Calculated properties

| Formula | Space group | Case | Method | Remark | Mean outward shift of the defect site's first shell of neighbours [Å] | Largest shift of a host atom [Å] |
|---|---|---|---|---|---|---|
| Mn4VHf | F-43m | neutral vanadium vacancy, supercell size: 24 atoms | DFT-r2SCAN | doubtful | 0.070 | 0.144 |
| AlGaMg3N4 | Cc | neutral magnesium vacancy (site 1 of 3), supercell size: 36 atoms | DFT-PBEsol | doubtful: a label or description may not fit the structure that was computed | 0.038 | 2.292 |
| Ca3BPO3 | P63/mmc | neutral boron vacancy, supercell size: 48 atoms | DFT-r2SCAN | - | 0.055 | 0.228 |
| W3Nb13 | Amm2 | neutral niobium vacancy (site 2 of 7), supercell size: 32 atoms | DFT-r2SCAN | - | -0.105 | 0.132 |
| Pt5SSe4Te5 | P3m1 | neutral selenium vacancy (site 2 of 4), supercell size: 45 atoms | r2SCAN+rVV10 | - | -0.079 | 0.337 |
| FeCrCoO4 | Imma | neutral cobalt-on-chromium antisite defect, supercell size: 28 atoms | DFT-r2SCAN | not the ground state | 0.065 | 0.076 |
| AlNb4C2As | P-6m2 | neutral aluminum-on-arsenic antisite defect, supercell size: 32 atoms | DFT-r2SCAN | - | 0.054 | 0.056 |
| Pb4GeTe5 | C2/m | neutral lead vacancy (site 2 of 2), supercell size: 30 atoms | DFT-r2SCAN | - | -0.011 | 0.341 |
| MgNa4Si2Se6 | C2 | neutral selenium-on-sodium antisite defect (site 1 of 4), supercell size: 26 atoms | DFT-r2SCAN | - | -0.016 | 0.367 |
| SnPdSc | P-62c | neutral tin vacancy, supercell size: 36 atoms | DFT-r2SCAN | - | -0.022 | 0.134 |
| W2TiVO8 | P2/m | neutral O vacancy (next to 2 Ti and 1 W), 24-atom cell | DFT-r2SCAN | not the ground state | 0.111 | 0.164 |
| VWS3Se | P3m1 | neutral vanadium vacancy (next to 3 S and 3 Se), supercell size: 36 atoms | r2SCAN+D3(BJ) | - | 0.487 | 1.365 |
| ordered CdS0.5Se0.5 | I212121 | neutral selenium vacancy (site 1 of 2), supercell size: 32 atoms | DFT-r2SCAN | - | -0.128 | 0.786 |